Crystal & Symmetry & System & Theory & Remark & Result \\
\hline
Cs$_{4}$Sc$_{2}$S$_{5}$ (cesium scandium sulfide) & #2 & (001) facet & r2SCAN & - & γ$_{surf}$ 0.21 J/m² \\
lithium astatide & #186 & - & HSE06 & - & computed energy band gap 4.11 eV \\
K$_{2}$Ca(TeO$_{3}$)$_{2}$ & #166 & - & r2SCAN + spin-orbit coupling & - & valence-band spin splitting 0.00 meV; k-linear spin-splitting coefficient of the valence band 0.00 eV Å; conduction band spin-splitting energy 0.00 meV; k-linear conduction-band spin-splitting coefficient 0.00 eV Å \\
Co2Sn3Pb & Fmm2 & - & r2SCAN & - & electronic DOS in a window of about ±0.2 eV centered on the Fermi energy 0.499 states/eV per atom \\
YNi4Sb2 & P42/mnm & - & PET-OMat-S (machine-learned potential) & - & heat of formation -0.41 eV atom⁻¹ \\
CsPr(CO$_{3}$)$_{2}$ & #2 & - & r2SCAN & - & stiffness coefficient c$_{11}$ 74.5 GPa; stiffness coefficient c$_{12}$ 24.0 GPa; stiffness coefficient c$_{13}$ 37.7 GPa; stiffness coefficient c$_{22}$ 59.5 GPa; stiffness coefficient c$_{23}$ 40.8 GPa; stiffness coefficient c$_{33}$ 87.0 GPa \\
RbInTiF$_{6}$ (rubidium indium titanium fluoride) & #8 & - & r2SCAN+U & - & abs(C$_{Q}$) for In 118 MHz; position of the highest-frequency peak in the indium NQR spectrum 19.7 MHz; principal EFG component V$_{zz}$ at the Ti site 0.87 ×10²¹ V/m²; EFG asymmetry parameter η at the Ti site 0.97; abs(C$_{Q}$) for Ti 5.21 MHz; position of the highest-frequency peak in the titanium NQR spectrum 1.00 MHz \\
LiBeSb (lithium beryllium antimonide) & #186 & - & r2SCAN0 & - & computed energy band gap 2.14 eV \\
Ti$_{8}$O$_{13}$ (titanium oxide) & #148 & - & r2SCAN+U & - & 3d orbital population per Ti atom (occupied states) 2.1; band center ε_3d − E$_{VBM}$ of occupied Ti states -4.09 eV; 2p orbital population per O atom (occupied states) 5.0; band center ε_2p − E$_{VBM}$ of occupied O states -5.10 eV \\
BaSrHgSi (barium strontium mercury silicide) & #216 & - & PET-OMAD-S (machine-learned potential) & without LO-TO splitting & maximum zone-center phonon frequency (no LO-TO splitting) 141 cm⁻¹ \\
Rb3OsO4(OH)2 & P21/m & - & r2SCAN & - & depth of the opposite-spin VBM below the overall VBM 1.38 eV; absolute difference between majority- and minority-spin CBM energies 0.18 eV \\
cubic barium stannate & #221 & Nb$_\text{Ba}$, 1 in every 8 substituted & PBEsol & doubtful: the result may have an error that comes from the set-up or the analysis & doped-site bond distance d$_{avg}$, averaged over the 12 nearest neighbours 2.717 angstrom \\
Cs2Au2SnS4 & Fddd & (010) surface, ending in 2 S over Cs2Au2Sn, from the bulk band edges & HSE06 & - & surface electron affinity χ 3.11 eV \\
intermetallic La$_{2}$Cu$_{3}$Zn$_{2}$ & #12 & - & r2SCAN & - & average Bader volume of La 24.6 Å^3; average Bader volume of Cu 18.5 Å^3; average Bader volume of Zn 20.2 Å^3 \\
hexagonal Mn$_{5}$Si$_{3}$ & #193 & - & r2SCAN & - & D(E$_{F}$) 0.35 per eV per atom \\
HfTiSi & P4/nmm & - & PET-OMat-S (machine-learned potential) & - & volume 17.3 Å^3/atom \\
intermetallic Ho$_{3}$Cu$_{4}$Sn$_{4}$ & #71 & - & r2SCAN & 4f levels left out & computed energy band gap 0.00 eV \\
Sc2Ni2Rh4B & I4/mmm & - & r2SCAN & - & heat of formation -0.74 eV atom⁻¹ \\
Ag2Cr2O7 & P-1 & (10-1) surface, ending in O over O and CrO, from the bulk band edges & r2SCAN & - & surface ionization potential (IP) 7.46 eV \\
intermetallic LaYIn$_{6}$ & #123 & - & r2SCAN & - & bulk modulus B 58 GPa \\
NaNbS$_{2}$ (sodium niobium sulfide) & #194 & at T = 600 K & r2SCAN & - & median group speed of heat-carrying modes in the direction of best heat conduction 2.8 km s⁻¹; median lifetime of heat-carrying phonons along the direction of highest thermal conductivity 4.9 ps \\
B1 potassium hydride & - & H$_\text{i}$ & HSE06 & - & (1+/1-) transition level above the valence band 3.09 eV; (1+/1-) transition level below the conduction band 1.41 eV \\
intermetallic TaW$_{5}$Mo$_{4}$ & #123 & +3% (001) biaxial strain & r2SCAN & doubtful: two programs disagree under PBEsol & optical constant k at λ = 589 nm 3.573; optical constant k at λ = 193 nm 3.207 \\
K$_{2}$Cd(SeO$_{3}$)$_{2}$ & #166 & F$_\text{O}$ & r2SCAN with HSE06 band edges & - & full width at half maximum of the emission band at 300 K for electron capture at charge +1 0.87 eV \\
vanadium(III) phosphate & #9 & - & HSE06 & - & computed minimum direct energy gap 3.61 eV \\
Y5ThN4 & C2/m & - & r2SCAN & - & heat of formation -1.45 eV atom⁻¹ \\
CaLaFeVO$_{6}$ & #7 & - & r2SCAN+U & - & average Bader charge of Ca 1.61 e; average Bader charge of La 2.16 e; average Bader charge of Fe 1.91 e; average Bader charge of V 2.21 e; average Bader charge of O -1.31 e \\
Cu$_{3}$VSe$_{3}$Te & #160 & - & r2SCAN & without LO-TO splitting & maximum zone-center phonon frequency (no LO-TO splitting) 346 cm⁻¹ \\
K2ZrGe2O7 & C2/c & - & r2SCAN & - & one-dimensional rms displacement of K atoms at 298 K 0.132 angstrom; one-dimensional rms displacement of Zr atoms at 298 K 0.069 angstrom; one-dimensional rms displacement of Ge atoms at 298 K 0.072 angstrom; one-dimensional rms displacement of O atoms at 298 K 0.106 angstrom \\
V$_{2}$CCl$_{2}$ & #164 & - & r2SCAN & - & hyperbolic window width ΔE 0.00 eV; chroma √(a*² + b*²) 7; lightness in CIE L*a*b* colour space 64; a* 7; colour coordinate b* 1; planar-surface α$_{s}$ 63 % \\
Ti6C5 & C2/m & neutral C vacancy, site 4h at 0 0.17 0.5, C-rich & r2SCAN & - & defect formation energy (no ionic relaxation) 2.35 eV; total moment difference (final − initial) 0.0 μ_B \\
HfZrMoRh & P4mm & - & r2SCAN & - & 5d orbital population per Hf atom (occupied states) 2.9; centroid of the occupied Hf 5d PDOS (E$_{F}$ = 0) -2.20 eV; 4d orbital population per Zr atom (occupied states) 3.0; centroid of the occupied Zr 4d PDOS (E$_{F}$ = 0) -2.09 eV; 4d orbital population per Mo atom (occupied states) 5.4; centroid of the occupied Mo 4d PDOS (E$_{F}$ = 0) -1.55 eV \\